PET-OMAD-S (machine-learned potential) gives SnGe2Si5 in Pmm2 a cell volume of 177.6 Å³ and a number of formula units Z of 1.
PET-OMat-S (machine-learned potential) predicts that MgGeN2 in P3m1 has a cell volume (4 atoms) of 49.34 Å³.
DFT (LDA) predicts that SnTiO2 in R-3m has a cell volume (hexagonal axes, Z = 3) of 182.9 Å³.
DFT-PBEsol predicts that Zn3SeTe2 in Imm2 has a cell volume of 312.4 Å³ and a number of atoms in the cell of 12.
GFN1-xTB (tight binding) predicts that AlB3N3P in P3m1 has a cell volume (8 atoms) of 69.07 Å³.
HSEsol+SOC predicts that IrPSe in P213 has a cell volume (12 atoms) of 191.5 Å³ and a volume per atom of 15.96 Å³.
DFT-HSE06 gives Sn3Ge5 in Cm a cell volume of 436.6 Å³ and a number of formula units Z of 2.
PET-OMAD-S (machine-learned potential) predicts that CdHg5Zn2S4Se4 in Amm2 has a cell volume of 805.8 Å³, a number of atoms in the cell of 32 and a volume per atom of 25.18 Å³.